{"formula": "monoclinic Ba2GeSe2S2", "sg": "P21/m, monoclinic", "xc": "r2SCAN+rVV10", "avg. on-site spring constant k of Ba [N/m]": 63, "avg. on-site spring constant k of Ge [N/m]": 253, "avg. on-site spring constant k of Se [N/m]": 88, "avg. on-site spring constant k of S [N/m]": 122}
{"formula": "CdO(100) (Fm-3m) on InI(010) (Cmcm)", "xc": "r2SCAN+rVV10 with HSE06 band edges", "ΔEv (film relative to the substrate) [eV]": -1.30, "ΔEc (film relative to the substrate) [eV]": -1.84}
{"formula": "InGaZnO4", "sg": "P2/m", "case": "N on O's site next to interstitial H, an ordered alloy", "xc": "PBE0", "Eb (N(O)′ + H(i)• ⇌ (N(O)–H(i))×, energy cost of separating the pair) [eV]": 1.43}
{"formula": "trigonal Cu2BaGeS4", "sg": "P3121, trigonal", "case": "under 1 GPa pressure", "xc": "DFT (r2SCAN)", "lowest q = 0 optical phonon frequency ν_opt (minus sign if imaginary) [cm-1]": 48.76, "mean electronic dielectric constant ε∞": 7.033, "n_avg (long-wavelength limit, mean over directions)": 2.652}
{"formula": "InTa5S8", "sg": "C2/m", "xc": "DFT (r2SCAN)", "reflectance trough wavelength [nm]": 500, "minimum reflectance of the dip [%]": 35}
{"formula": "monoclinic CdCu2SiSe2S2", "sg": "C2, monoclinic", "xc": "DFT (r2SCAN)", "remark": "signs depend on the cell's orientation", "piezo coefficient d34 [pC/N]": -4.3, "piezo coefficient d36 [pC/N]": -4.4}
{"formula": "BiPd2Se3", "sg": "P-3m1", "xc": "DFT (r2SCAN)", "CIELAB lightness L*": 81, "CIE 1976 a* coordinate": 1, "color parameter b*": 2, "CIELAB chroma C*": 2}
{"formula": "monoclinic PbNaK2F6", "sg": "P21/c, monoclinic", "xc": "DFT (r2SCAN)", "Bader partial charge averaged over K sites [e]": 0.90, "Bader partial charge averaged over Na sites [e]": 0.90, "Bader partial charge averaged over Pb sites [e]": 1.95, "Bader partial charge averaged over F sites [e]": -0.78}